Computed values

C₁₂H₁₄CoN₄O₆S₂ (space group P2₁/c, no. 14) by r2SCAN+rVV10 -> Co–N nearest-neighbor distance 2.03 Å
BaMg₄Ag₂ (space group P4₂/mnm, no. 136) by r2SCAN -> Mg–Ag nearest-neighbor distance 2.88 Å, Ba–Ag nearest-neighbor distance 3.36 Å